DFT results

Formula & Space group & Method & Result \\
\hline
Ba2Bi2CuZnF14 & C2/c & r2SCAN+U & shortest Cu–F bond length 1.91 Å; shortest Zn–F bond length 1.92 Å; shortest Bi–F bond length 2.21 Å; shortest Ba–F bond length 2.65 Å \\
GdCoAl5 & #123 & r2SCAN & shortest Co–Al bond length 2.46 Å; shortest Gd–Al bond length 2.96 Å \\
Ti2Si3 & #69 & r2SCAN & Si–Si nearest-neighbor distance 2.32 Å; shortest Ti–Si bond length 2.58 Å \\
NaBaSbSe3 & #14 & r2SCAN+rVV10 & shortest Sb–Se bond length 2.56 Å; shortest Na–Se bond length 2.88 Å; shortest Ba–Se bond length 3.24 Å \\